{"compound": "Mn2Co4Al3In3", "space_group": "I4/mmm", "method": "DFT (r2SCAN)", "lowest zone-center optical phonon frequency (negative if imaginary) [cm^-1]": 85.35}
{"compound": "a-HfLaSiON (20.3 at.% Hf, 15.8 at.% La, 4.5 at.% Si, 31.5 at.% O and 27.9 at.% N)", "method": "r2SCAN+rVV10", "remark": "a learned potential made the glass", "average Hf Born effective charge Z* [e]": 4.48, "average La Born effective charge Z* [e]": 4.19, "average N Born effective charge Z* [e]": -3.14, "average O Born effective charge Z* [e]": -2.65, "average Si Born effective charge Z* [e]": 3.12}